Within r2SCAN meta-GGA, Fe2NiIr (Pmmm) is found to have an energy above hull (E_hull) of 73 meV atom⁻¹, a cohesive energy (E_coh) of 5.37 eV atom⁻¹, a DOS(EF) of 0.70 per eV per atom, a band-structure Sommerfeld coefficient γ_band of 6.64 mJ/(mol K²), a crystallographic density Dx of 12 g/cc and a formation enthalpy with spin-orbit coupling of -0.090 eV atom⁻¹.
Within r2SCAN meta-GGA, tetragonal Ge3Pd4Y2Zn (P-4m2) is found to have an energy above hull (E_hull) of 50 meV atom⁻¹, a cohesive energy (E_coh) of 4.58 eV atom⁻¹, a DOS(EF) of 0.46 per eV per atom, a band-structure Sommerfeld coefficient γ_band of 10.8 mJ/(mol K²) and a crystallographic density Dx of 8.11 g/cc.
Within r2SCAN meta-GGA, orthorhombic BFeV (Pmma) is found to have an energy above hull (E_hull) of 115 meV atom⁻¹, a cohesive energy (E_coh) of 5.67 eV atom⁻¹, a DOS(EF) of 0.55 per eV per atom, a band-structure Sommerfeld coefficient γ_band of 3.90 mJ/(mol K²) and a crystallographic density Dx of 6.86 g/cc.
Within r2SCAN meta-GGA, ZrMoSi (I4/mmm) is found to have an energy above hull (E_hull) of 86 meV atom⁻¹, a cohesive energy (E_coh) of 6.01 eV atom⁻¹, a DOS(EF) of 0.47 per eV per atom, a band-structure Sommerfeld coefficient γ_band of 3.33 mJ/(mol K²) and a crystallographic density Dx of 6.94 g/cc.
orthorhombic Au2Hf6Mn (Pmc21) was studied in r2SCAN meta-GGA, where its energy above hull (E_hull) equals 106 meV atom⁻¹, its cohesive energy (E_coh) equals 5.59 eV atom⁻¹, its DOS(EF) equals 0.85 per eV per atom, its band-structure Sommerfeld coefficient γ_band equals 18.00 mJ/(mol K²), its crystallographic density Dx equals 14.18 g/cc and its formation enthalpy with spin-orbit coupling equals -0.264 eV atom⁻¹.
Within r2SCAN meta-GGA, orthorhombic CuIn5PtSr (Imm2) is found to have an energy above hull (E_hull) of 36 meV atom⁻¹, a cohesive energy (E_coh) of 3.36 eV atom⁻¹, a DOS(EF) of 0.30 per eV per atom, a band-structure Sommerfeld coefficient γ_band of 5.60 mJ/(mol K²), a crystallographic density Dx of 8.22 g/cc and a formation enthalpy with spin-orbit coupling of -0.439 eV atom⁻¹.
orthorhombic Au3N2Sc7 (Cmmm) was studied in r2SCAN meta-GGA, where its energy above hull (E_hull) equals 46 meV atom⁻¹, its cohesive energy (E_coh) equals 5.21 eV atom⁻¹, its DOS(EF) equals 0.90 per eV per atom, its band-structure Sommerfeld coefficient γ_band equals 25.4 mJ/(mol K²), its crystallographic density Dx equals 7.56 g/cc and its formation enthalpy with spin-orbit coupling equals -1.234 eV atom⁻¹.
orthorhombic AlGeTm (Cmcm) was studied in r2SCAN meta-GGA, where its energy above hull (E_hull) equals 0.0 meV atom⁻¹, its DOS(EF) equals 0.25 per eV per atom, its band-structure Sommerfeld coefficient γ_band equals 1.74 mJ/(mol K²) and its crystallographic density Dx equals 7.64 g/cc.